hexagonal KGeSb (space group P6₃mc), temperature: 300, bands: hse06, carriers: electrons, doping: 19 | AMSET without the carriers' screening of phonons (r2SCAN's bands fitted to HSE06's, with spin-orbit coupling) | S (AMSET, n_e = 10¹⁹ cm⁻³, T = 300 K) -273 μV/K | n-type PF_max at 300 K calculated with AMSET 35.1 μW/(cm K²) | peak n-type thermoelectric power factor S²σ at 300 K along the most favorable axis, from AMSET 43.7 μW/(cm K²) | n-type power factor anisotropy at 300 K (AMSET, best-axis peak over worst-axis value at the same doping) 2.4 | maximum n-type thermoelectric figure of merit at 300 K for an assumed κ_L 0.66